Computed values

Compound; Space group; Case; Functional; Remark; Result; measured
Tm2Ti2O7; Fd-3m; Zr on Tm's site; hybrid DFT (HSE06); 4f levels left out; "ε(+/0) − Ev 3.72 eV; Ec − ε(+/0) 0.69 eV; ε(0/-) − Ev 3.81 eV; Ec − ε(0/-) 0.60 eV"; -
Na3NbSe4 (sodium niobium selenide); I-43m; (001) surface plane, 18.4 Å film; AM05; -; calculated lowest direct bandgap 1.372 eV; -
Nb-V-Mo compound NbVMo; Imma; -; DFT (r2SCAN); -; "plasma energy ħω_p 4.34 eV; Fermi velocity vF (rms) 5.02 ×10⁵ m/s; ρ0λ product 14.0 ×10⁻¹⁶ Ω m²; minimum plasma frequency 4.09 eV; max. plasma freq. 4.74 eV; resistivity × MFP along the best axis 12.4 ×10⁻¹⁶ Ω m²"; -
Gd3YO6 (gadolinium yttrium oxide); R-3; neutral vacant Y site, site 3a at 0 0 0, Y-rich; DFT (r2SCAN); -; "formation energy without structural relaxation 14.93 eV; change in net magnetic moment 1 μB"; -
Er2HfS5; Pnma; Hf on Er's site; r²SCAN with HSE06 band edges; 4f levels left out; "ε(+/0) − Ev 2.01 eV; Ec − ε(+/0) 0.07 eV"; -
Zr2GaSb3; P-4m2; -; r²SCAN-L; doubtful: it includes the strain energy of another functional's geometry; formation energy -0.61 eV/atom; -
Nb-Co compound NbCo2; P4/mmm; double counting: fixed, bands: r2scan, kelvin: 600; r²SCAN+DMFT at 600 K with a fixed double counting, paramagnetic; -; "band gap of the paramagnetic state from DMFT 0.0 eV; largest persistent on-site moment along one axis in the paramagnetic DMFT solution 1.08 μB; largest equal-time local moment along one axis in DMFT 1.73 μB"; NbCo2 (MgCu2 type, Fd-3m): band gap = 0 eV (a metal, no gap)
Ra2La4CuPtO10; Cmmm; -; DFT (r2SCAN); -; "nearest-neighbour Cu–O distance 1.96 Å; nearest-neighbour Pt–O distance 2.01 Å; nearest-neighbour La–O distance 2.35 Å; nearest-neighbour Ra–O distance 2.97 Å"; -
GaBP2; P3m1; -3% biaxial strain in the (0001) plane; DFT (r2SCAN); -; wavenumber of the lowest-lying optical phonon at the Brillouin zone centre (negative if imaginary) 72.65 cm⁻¹; -
HgInGaCl4; C2/m; -; r²SCAN+rVV10; -; "modulus of the gallium nuclear quadrupole coupling e²Qq/h 10.4 MHz; highest pure quadrupole resonance frequency of gallium 5.69 MHz"; -
USnO (uranium tin oxide); P4/nmm; -; DFT (r2SCAN); -; bandgap calculated with spin–orbit coupling (SOC) 0.00 eV; -
CoPtRuO6 (cobalt platinum ruthenium oxide); P-31c; -; r²SCAN+U; -; DOS(EF) (with SOC) 0.56 per eV per atom; -